First-principles data

With DFT (r2SCAN), we obtain for ScRhAl5 (P4/mmm) an imaginary part of the interband dielectric function at 0.5 eV of 26, an imaginary part of the interband dielectric function at 0.75 eV of 22, an imaginary part of the interband dielectric function at 1 eV of 16, an imaginary part of the interband dielectric function at 1.25 eV of 15, an imaginary part of the interband dielectric function at 1.5 eV of 22 and an imaginary part of the interband dielectric function at 2 eV of 22. Calculations on Ba2 Cu1 Sn2 Zn1 (P-6m2, no. 187) with DFT (r2SCAN) yield an imaginary part of the interband dielectric function at 3 eV of 10 and an imaginary part of the interband dielectric function at 5 eV of 7.0. Calculations on In4 La3 Ni2 (C2/m, no. 12) with DFT (r2SCAN) yield an imaginary part of the interband dielectric function at 0.5 eV of 49, an imaginary part of the interband dielectric function at 0.75 eV of 40, an imaginary part of the interband dielectric function at 1 eV of 36, an imaginary part of the interband dielectric function at 1.25 eV of 27, an imaginary part of the interband dielectric function at 1.5 eV of 23 and an imaginary part of the interband dielectric function at 2 eV of 22. Calculations on Ca2 N4 Nb1 Ti1 (P2/m, no. 10) with DFT (r2SCAN) yield an imaginary part of the interband dielectric function at 3 eV of 9.0 and an imaginary part of the interband dielectric function at 5 eV of 5.0. Calculations on In1 Rh1 Zn1 (Cmcm, no. 63) with DFT (r2SCAN) yield an imaginary part of the interband dielectric function at 0.5 eV of 34, an imaginary part of the interband dielectric function at 0.75 eV of 27, an imaginary part of the interband dielectric function at 1 eV of 31, an imaginary part of the interband dielectric function at 1.25 eV of 18, an imaginary part of the interband dielectric function at 1.5 eV of 14 and an imaginary part of the interband dielectric function at 2 eV of 9.1. With DFT (r2SCAN), we obtain for Ca3Ru2Ga9 (Immm) an imaginary part of the interband dielectric function at 3 eV of 15 and an imaginary part of the interband dielectric function at 5 eV of 9.7. With DFT (r2SCAN), we obtain for Ag2 La2 Y1 (P4/mbm, no. 127) an imaginary part of the interband dielectric function at 0.5 eV of 87, an imaginary part of the interband dielectric function at 0.75 eV of 69, an imaginary part of the interband dielectric function at 1 eV of 46, an imaginary part of the interband dielectric function at 1.25 eV of 31, an imaginary part of the interband dielectric function at 1.5 eV of 19 and an imaginary part of the interband dielectric function at 2 eV of 11. With DFT (r2SCAN), we obtain for Mo2 Ta2 W3 (R-3m, no. 166) an imaginary part of the interband dielectric function at 0.5 eV of 57, an imaginary part of the interband dielectric function at 0.75 eV of 43, an imaginary part of the interband dielectric function at 1 eV of 40, an imaginary part of the interband dielectric function at 1.25 eV of 36, an imaginary part of the interband dielectric function at 1.5 eV of 32 and an imaginary part of the interband dielectric function at 2 eV of 26. Calculations on Hf1 Mg15 (P-6m2, no. 187) with DFT (r2SCAN) yield an imaginary part of the interband dielectric function at 3 eV of 5.8 and an imaginary part of the interband dielectric function at 5 eV of 1.2. Calculations on Al2 Au8 Si1 (Immm, no. 71) with DFT (r2SCAN) yield an imaginary part of the interband dielectric function at 0.5 eV of 73, an imaginary part of the interband dielectric function at 0.75 eV of 63, an imaginary part of the interband dielectric function at 1 eV of 40, an imaginary part of the interband dielectric function at 1.25 eV of 27, an imaginary part of the interband dielectric function at 1.5 eV of 21 and an imaginary part of the interband dielectric function at 2 eV of 18. Calculations on YMgRh4In2 (P4/mmm) with DFT (r2SCAN) yield an imaginary part of the interband dielectric function at 0.5 eV of 28, an imaginary part of the interband dielectric function at 0.75 eV of 32, an imaginary part of the interband dielectric function at 1 eV of 30, an imaginary part of the interband dielectric function at 1.25 eV of 27, an imaginary part of the interband dielectric function at 1.5 eV of 27 and an imaginary part of the interband dielectric function at 2 eV of 18. With DFT (r2SCAN), we obtain for La4Pd12Au (Im-3m) an imaginary part of the interband dielectric function at 0.5 eV of 18, an imaginary part of the interband dielectric function at 0.75 eV of 16, an imaginary part of the interband dielectric function at 1 eV of 15, an imaginary part of the interband dielectric function at 1.25 eV of 16, an imaginary part of the interband dielectric function at 1.5 eV of 19 and an imaginary part of the interband dielectric function at 2 eV of 16. With DFT (r2SCAN), we obtain for Li4 Sn1 Tl3 (I4/mmm, no. 139) an imaginary part of the interband dielectric function at 3 eV of 1.8 and an imaginary part of the interband dielectric function at 5 eV of 4.9. Calculations on Ge4 Ni2 Sn1 Y4 (C2/m, no. 12) with DFT (r2SCAN) yield an imaginary part of the interband dielectric function at 0.5 eV of 57, an imaginary part of the interband dielectric function at 0.75 eV of 36, an imaginary part of the interband dielectric function at 1 eV of 34, an imaginary part of the interband dielectric function at 1.25 eV of 30, an imaginary part of the interband dielectric function at 1.5 eV of 25 and an imaginary part of the interband dielectric function at 2 eV of 20. With DFT (r2SCAN), we obtain for Co4 Pt1 Ti1 (F-43m, no. 216) an imaginary part of the interband dielectric function at 0.5 eV of 85, an imaginary part of the interband dielectric function at 0.75 eV of 67, an imaginary part of the interband dielectric function at 1 eV of 66, an imaginary part of the interband dielectric function at 1.25 eV of 48, an imaginary part of the interband dielectric function at 1.5 eV of 35 and an imaginary part of the interband dielectric function at 2 eV of 22. With DFT (r2SCAN), we obtain for La1 Mo1 P2 Ru1 (I-4m2, no. 119) an imaginary part of the interband dielectric function at 0.5 eV of 56, an imaginary part of the interband dielectric function at 0.75 eV of 35, an imaginary part of the interband dielectric function at 1 eV of 18, an imaginary part of the interband dielectric function at 1.25 eV of 15, an imaginary part of the interband dielectric function at 1.5 eV of 15 and an imaginary part of the interband dielectric function at 2 eV of 16. With DFT (r2SCAN), we obtain for Au1 B2 Y2 (Cmmm, no. 65) an imaginary part of the interband dielectric function at 3 eV of 7.2 and an imaginary part of the interband dielectric function at 5 eV of 6.4. With DFT (r2SCAN), we obtain for Co2HfIn (P4/mmm) an imaginary part of the interband dielectric function at 0.5 eV of 18, an imaginary part of the interband dielectric function at 0.75 eV of 8.2, an imaginary part of the interband dielectric function at 1 eV of 10, an imaginary part of the interband dielectric function at 1.25 eV of 18, an imaginary part of the interband dielectric function at 1.5 eV of 21 and an imaginary part of the interband dielectric function at 2 eV of 22. Calculations on Cu1 Ga3 Sc4 (R-3m, no. 166) with DFT (r2SCAN) yield an imaginary part of the interband dielectric function at 3 eV of 15 and an imaginary part of the interband dielectric function at 5 eV of 8.9. Calculations on Cu4 Ge3 In1 Y2 (P-4m2, no. 115) with DFT (r2SCAN) yield an imaginary part of the interband dielectric function at 3 eV of 14 and an imaginary part of the interband dielectric function at 5 eV of 7.9. Calculations on As7 Mn6 Ni16 (Fm-3m, no. 225) with DFT (r2SCAN) yield an imaginary part of the interband dielectric function at 0.5 eV of 69, an imaginary part of the interband dielectric function at 0.75 eV of 59, an imaginary part of the interband dielectric function at 1 eV of 44, an imaginary part of the interband dielectric function at 1.25 eV of 35, an imaginary part of the interband dielectric function at 1.5 eV of 24 and an imaginary part of the interband dielectric function at 2 eV of 16. Calculations on SrRhAl4Si2 (P4/mmm) with DFT (r2SCAN) yield an imaginary part of the interband dielectric function at 3 eV of 18 and an imaginary part of the interband dielectric function at 5 eV of 8.8. With DFT (r2SCAN), we obtain for Au5 Cu2 Pd5 (C2/m, no. 12) an imaginary part of the interband dielectric function at 0.5 eV of 44, an imaginary part of the interband dielectric function at 0.75 eV of 30, an imaginary part of the interband dielectric function at 1 eV of 31, an imaginary part of the interband dielectric function at 1.25 eV of 26, an imaginary part of the interband dielectric function at 1.5 eV of 21 and an imaginary part of the interband dielectric function at 2 eV of 16. Calculations on Ag3 Al4 Ga1 (Pmn21, no. 31) with DFT (r2SCAN) yield an imaginary part of the interband dielectric function at 3 eV of 11 and an imaginary part of the interband dielectric function at 5 eV of 2.7.